Calculated properties

According to r2SCAN, MgAl2B28 (Cm, No. 8) has a conventional cell volume of 484.2 Å³ and a number of formula units Z of 2. At the AM05 level, γ-MoNi3 shows a conventional cell volume (8 atoms) of 90.34 Å³ and a volume per atom of 11.29 Å³. At the r2SCAN level, Cs3RhCl6 (R-3) shows a conventional cell volume (hexagonal axes) of 1020 Å³ and a number of formula units Z of 3. At the r²SCANh level, LaEuSbTe (P4/mmm, No. 123) shows a conventional cell volume of 141.8 Å³ and a number of formula units Z of 1. According to r²SCAN+rVV10, SnS3 (P1, No. 1) has a conventional cell volume (Z = 20) of 1904 Å³. At the PET-MAD-S 1.6 (machine-learned potential) level, SnS (P63/mmc) shows a conventional cell volume of 100.2 Å³ and a number of atoms in the cell of 4. At the r2SCAN level, La2WO6 (C2/c) shows a conventional cell volume of 1058 Å³ and a number of formula units Z of 8. At the LDA level, SrCaRu2O6 (I-42m, No. 121) shows a conventional cell volume of 225.6 Å³ and a number of atoms in the cell of 20.